Simulation summary

crystal & symmetry & theory & volume of the unit cell [Å³] & number of formula units Z \\
\hline
SrCuOF & P4/nmm, tetragonal & SevenNet-0 (machine-learned potential) & 113.1 & 2 \\